Computed values

At the r²SCAN+rVV10 shifted to the HSE06 gap level, Ag2MgSnSe4 (I-42m) shows a calculated onset above band gap of 0.02 eV, an onset of direct absorption at 10 per μm of 2.13 eV, a direct absorption at 589 nm of 9.3 per μm and an efficiency of an ideal solar cell 0.5 μm thick by direct absorption of 30.3 %.